Task: estimate the PBEsol+DMFT result for Cr3Ta2C2N3 (space group #156) (on the lattice of Ta2Mo3C2N3).
Answer: largest screened d-shell local moment in the paramagnetic phase 0.801 Bohr magnetons, maximum equal-time d-shell moment 2.145 Bohr magnetons and quasiparticle mass renormalisation 1.539